Calculated properties

| Formula | Symmetry | Case | Functional | Result |
|---|---|---|---|---|
| Al₂WO₅ | P1̄ | - | DFT-r2SCAN | mass per unit volume 6.36 g/cm^3; formation energy ΔEcp relative to the most competing phases 97 meV per atom; atomization energy per atom 6.44 eV/atom |
| Fe₃Co₂NiSi₂ | P4̄m2 | - | DFT-r2SCAN | mass per unit volume 7.53 g/cm^3; formation energy ΔEcp relative to the most competing phases 28 meV per atom; atomization energy per atom 5.03 eV/atom; DOS at the Fermi level 0.49 per eV per atom |
| Cu4AgZn5 | P4/mmm | - | DFT-r2SCAN | mass per unit volume 8.76 g/cm^3; formation energy ΔEcp relative to the most competing phases 15 meV per atom; atomization energy per atom 2.66 eV/atom; DOS at the Fermi level 0.25 per eV per atom |
| ZrIrZn | Pnma | - | DFT-r2SCAN | mass per unit volume 11.32 g/cm^3; formation energy ΔEcp relative to the most competing phases 86 meV per atom; atomization energy per atom 5.49 eV/atom; DOS at the Fermi level 0.43 per eV per atom |
| Zr₄Ir₄As₄H | Pm | non-spin-polarized | DFT-r2SCAN | mass per unit volume 11.75 g/cm^3; atomization energy per atom 5.85 eV/atom; DOS at the Fermi level 0.349 per eV per atom |
| Co3Mo3Pt2 | Pmm2 | - | DFT-PBEsol | mass per unit volume 13.32 g/cm^3; mean nearest-neighbor separation 2.609 Å; a 4.225 Å; b lattice parameter 5.418 Å; lattice parameter c 4.657 Å; mean Mo-site bond distance (CN = 12) 2.666 Å |
| Lu3Pd4 | R-3 | - | r²SCAN+rVV10 | mass per unit volume 11.87 g/cm^3; formation energy ΔEcp relative to the most competing phases -7 meV per atom; atomization energy per atom 5.47 eV/atom; DOS at the Fermi level 0.36 per eV per atom |
| XeNO3F | P21/c | - | r²SCAN+rVV10 | mass per unit volume 3.72 g/cm^3; formation energy ΔEcp relative to the most competing phases 175 meV per atom; atomization energy per atom 2.56 eV/atom |